Simulation summary

## NaScS2O8 (C2/m)
HSE06 results
optical absorption threshold at 10 per micron: 6.683 eV
reflectance at 589 nm: 5.380 %
real refractive index (589 nm): 1.604
k at 589 nm: 0.000
real refractive index (193 nm): 1.946
k at 193 nm: 0.035
lab value: NaScS2O8 (β): refractive index 1.565 (single crystal, at 589 nm, least principal value)

## Sn2Ge2SeSTe2 (Pm)
PBEsol results
optical absorption threshold at 10 per micron: 0.746 eV
reflectance at 589 nm: 69.15 %
real refractive index (589 nm): 4.745
k at 589 nm: 5.340
real refractive index (193 nm): 1.219
k at 193 nm: 2.055

## InScY2Na4S8 (C2/m), +3% biaxial strain in the (100) plane, other dimensions held
PBEsol results
optical absorption threshold at 10 per micron: 2.532 eV
reflectance at 589 nm: 23.82 %
real refractive index (589 nm): 2.903
k at 589 nm: 0.100
real refractive index (193 nm): 2.028
k at 193 nm: 1.776